DFT results

Q: What does r2SCAN+rVV10 give for RbNaCdSe2 (space group P3m1)?
A: The net magnetic moment μ is 0.00 μ_B/atom.

Task: estimate the r2SCAN+rVV10 result for Pb3SnS4 (space group Pm).
Answer: net magnetic moment μ 0.00 μ_B/atom

Task: estimate the r2SCAN result for ScTa4N5 (space group I4/m).
Answer: net magnetic moment μ 0.00 μ_B/atom

Q: What does r2SCAN+rVV10 give for Bi3O2ClF4 (space group P-1)?
A: The net magnetic moment μ is 0.00 μ_B/atom.

Q: What does r2SCAN give for 2H-MoSeS (space group P63mc)?
A: The net magnetic moment μ is 0.00 μ_B/atom.

Q: What does r2SCAN+rVV10 give for Li4AgI5 (space group R3m)?
A: The net magnetic moment μ is 0.00 μ_B/atom.

Q: What does r2SCAN give for ZrCu2Zn (space group Fm-3m)?
A: The net magnetic moment μ is 0.00 μ_B/atom.

Task: estimate the HSE06 result for KLiCuF5 (space group Amm2).
Answer: net magnetic moment μ 0.00 μ_B/atom

Q: What does r2SCAN+rVV10 give for YBiTe (space group P4/nmm)?
A: The net magnetic moment μ is 0.00 μ_B/atom.

Task: estimate the r2SCAN+D4 result for AuSBr (space group P21/c).
Answer: net magnetic moment μ 0.00 μ_B/atom

Q: What does r2SCAN+rVV10 give for Nb4SiSb2 (space group I4/mcm)?
A: The net magnetic moment μ is 0.00 μ_B/atom.

Task: estimate the HSE06 result for a NiAs-type MnTe(11-20) slab (film thickness 8.4 Å) (remark: not the ground state).
Answer: net magnetic moment μ 2.50 μ_B/atom

Task: estimate the vdW-DF3-opt2 result for Hg(NH2)Br (space group Pmma).
Answer: net magnetic moment μ 0.00 μ_B/atom

Q: What does r2SCAN+rVV10 give for UO2(OH)2·2H2O (space group P21/c)?
A: The net magnetic moment μ is 0.00 μ_B/atom.

Q: What does r2SCAN give for Ce3Ni6Si2 (space group Im-3m) (remark: the magnetic order is undecided)?
A: The net magnetic moment μ is 0.27 μ_B/atom.

Task: estimate the r2SCAN result for Zr5OsC3 (space group P4/mmm).
Answer: net magnetic moment μ 0.00 μ_B/atom

Q: What does r2SCAN+rVV10 give for K3ReO4 (space group I-42m)?
A: The net magnetic moment μ is 0.00 μ_B/atom.

Q: What does r2SCAN+rVV10 give for CoFeMoO6 (space group P-421m)?
A: The net magnetic moment μ is 0.00 μ_B/atom.

Task: estimate the r2SCAN result for LiLuPtIn (space group F-43m).
Answer: net magnetic moment μ 0.00 μ_B/atom

Q: What does r2SCAN give for Rh2Pd2Be3Al (space group P4/mmm)?
A: The net magnetic moment μ is 0.00 μ_B/atom.

Q: What does r2SCAN+U+rVV10 give for K2NiBrCl4 (space group P4/mmm)?
A: The net magnetic moment μ is 0.12 μ_B/atom.

Task: estimate the vdW-DF-cx result for HfOSe (space group P4/nmm).
Answer: net magnetic moment μ 0.00 μ_B/atom

Q: What does PBE give for orthorhombic BaI2 (space group Pnma)?
A: The net magnetic moment μ is 0.00 μ_B/atom.

Task: estimate the r2SCAN+rVV10 result for HgI4 (space group Cmcm).
Answer: net magnetic moment μ 0.00 μ_B/atom